Computed values

Within r²SCAN with HSE06 band edges, a N self-interstitial (N_{i}) in calcium titanium nitride (Ca4TiN4) in #2 (in the growth that favours it most) is found to have a formation energy with Fermi level in mid gap of 1.52 eV.

Within r²SCAN+rVV10 with HSE06 band edges, interstitial H in AgVO3·H2O in Pnma (in the growth that favours it most) is found to have a formation energy with Fermi level in mid gap of 0.26 eV.

Within r²SCAN+rVV10 with HSE06 band edges, Cd on the Te site (Cd_{Te}) in cadmium beryllium telluride (CdBeTe2) in #122 (in the growth that favours it most) is found to have a formation energy with Fermi level in mid gap of 2.67 eV.

An O vacancy (V_{O}) in Ge3Sb2O9 in #176 (site 6h at 0.26 0.19 0.25, in the growth that favours it most) was studied in r²SCAN+rVV10 with HSE06 band edges (remark: From another starting structure this defect rearranged the whole cell, so a lower form exists, its energies are upper limits, and its levels may be wrong), where its formation energy with Fermi level in mid gap equals 0.99 eV.

Within r²SCAN with HSE06 band edges, Sr on the Y site (Sr_{Y}) in strontium yttrium fluoride (SrYF5) in #15 (in the growth that favours it most) (remark: further charges may be stable) is found to have a formation energy with Fermi level in mid gap of -1.00 eV.

Within r²SCAN+rVV10 with HSE06 band edges, interstitial H in MgCd3Se4 in P-43m (in the growth that favours it most) is found to have a formation energy with Fermi level in mid gap of 1.60 eV.

Sb incorporated on the Se sublattice (Sb_{Se}) in Rb4Th2(P2Se6)3 in #2 (site 2i at 0.11 0.27 0.83, in the growth that favours it most) was studied in r²SCAN+rVV10 with HSE06 band edges, where its formation energy with Fermi level in mid gap equals 1.83 eV.

Er incorporated on the Sr sublattice (Er_{Sr}) in strontium aluminum antimonide (Sr3AlSb3) in #64 (site 8f at 0 0.19 0.15, in the growth that favours it most) was studied in r²SCAN+rVV10 with HSE06 band edges (remark: further charges may be stable), where its formation energy with Fermi level in mid gap equals 0.71 eV.